DFT results

Ca₃BaS₄ (Cmmm, #65) was studied in BLYP, where its conventional cell volume equals 433.4 Å³, its number of formula units Z equals 2 and its volume per atom equals 27.09 Å³.

Within r²SCAN+rVV10, Bi₂HgRa₂ (I4/mmm, #139) is found to have a unit cell volume of 490.0 Å³, a number of formula units Z of 2 and a volume per atom of 49.00 Å³.

Within r²SCAN, VNbO₅ (Cm, #8) is found to have a conventional cell volume (Z = 2) of 183.5 Å³.

PbSi₆C (P3m1, #156) was studied in r²SCAN, where its cell volume (Z = 1) equals 154.4 Å³.

Within HSE, Al₂TiSi (Cmcm, #63) is found to have a unit-cell volume of 244.3 Å³ and a number of formula units Z of 4.

Zn₇HgGe₈Te₈O₄₈ (P312, #149) was studied in r²SCANh, where its volume of the unit cell equals 783.4 Å³ and its number of formula units Z equals 1.

In₈Zr₅Hf (Cmmm, #65) was studied in PET-MAD-S 1.6 (machine-learned potential), where its unit cell volume equals 659.1 Å³, its number of atoms in the cell equals 28 and its volume per atom equals 23.54 Å³.

Within r²SCAN, Al₂InAs₃ (P3m1, #156) is found to have a unit cell volume of 147.8 Å³ and a number of atoms in the cell of 6.